{"compound": "2H-MoS2", "space_group": "P6_3/mmc, hexagonal", "system": "Ca(Mo) center", "method": "r2SCAN+rVV10 with HSE06 band edges", "remark": "further charges may be stable", "acceptor ionization energy (0/−) [eV]": 0.27, "(0/−) acceptor level below the conduction band [eV]": 1.20, "(−/2−) double acceptor level above the valence band [eV]": 0.74, "(−/2−) double acceptor level below the conduction band [eV]": 0.73}
{"compound": "Zr4PtCu", "space_group": "P4/mmm, tetragonal", "method": "HSE", "mean atomic volume [Å^3/atom]": 20}
{"compound": "InB2NSb2", "space_group": "Cm, monoclinic", "method": "r²SCAN", "mean atomic volume [Å^3/atom]": 19}
{"compound": "Nb3I7Cl", "space_group": "P3m1", "method": "r2SCAN+rVV10", "average atomic basin volume of niobium from Bader analysis [Å^3]": 15.5, "average atomic basin volume of iodine from Bader analysis [Å^3]": 38.7, "average atomic basin volume of chlorine from Bader analysis [Å^3]": 24.3}
{"compound": "CaIn2O4", "space_group": "Cmcm, orthorhombic", "method": "HSE", "E_form [eV per atom]": -2.0}
{"compound": "Sr2GaTaO6", "space_group": "I4/m, tetragonal", "system": "Vac(Ga) center, at the chemical potential limit most favorable to the defect", "method": "r2SCAN with HSE06 band edges", "E_f(q = +1, E_F = E_VBM) [eV]": 4.19, "E_f(q = 0, E_F = E_VBM) [eV]": 5.71, "E_f(q = -1, E_F = E_VBM) [eV]": 7.51, "E_f(q = -3, E_F = E_VBM) [eV]": 9.11}
{"compound": "CdGa2Te4", "space_group": "R-3m, rhombohedral", "system": "in the unit cell of MgGa2Te4", "method": "r2SCAN+D3(BJ)", "average nearest-neighbour interatomic distance [Å]": 2.629, "mean bond length between the Cd site and its 6 nearest neighbours [Å]": 2.913}
{"compound": "ordered Nb0.5Ta0.5Mo2", "space_group": "Cmmm, orthorhombic", "method": "GGA-PBEsol", "E_form [eV per atom]": -0.1}